Within DFT (r2SCAN), Ba₃As₂P₄O₁₆ (C2/c) is found to have an electric field gradient (EFG) Vzz at arsenic nuclei of -27.1 ×10²¹ V/m², an EFG asymmetry parameter η at the As site of 0.12, an unsigned quadrupole coupling constant (QCC) of As of 204 MHz and a highest pure quadrupole resonance frequency of arsenic of 102 MHz. The neutral Au vacancy (5-fold site) in La₂Au₃AgAl₄ (P4̄m2) (30-atom cell, μi = μi(pure element)) was studied in hybrid DFT (HSE06) (remark: doubtful: it includes the strain energy of another functional's geometry), where its formation enthalpy equals 2.80 eV. La₄PtAg₂In (R3̄m) was studied in DFT (r2SCAN), where its optical absorption per unit volume of a small spherical particle in water between 400 and 700 nm equals 22 μm²/μm³ and its optical absorption per unit volume of a small spherical particle in water between 700 and 1350 nm equals 6.5 μm²/μm³. CaIrFeGe2 (F222) was studied in DFT (PBEsol) (remark: doubtful: it relaxed to a cell whose proportions differ from the given one's by over 8%), where its electronic DOS in a window of about ±0.4 eV centered on the Fermi energy equals 0.691 states/eV per atom, its spin polarization around the Fermi energy equals -41.33 % and its largest local spin magnetic moment μ_spin equals 0.885 μB.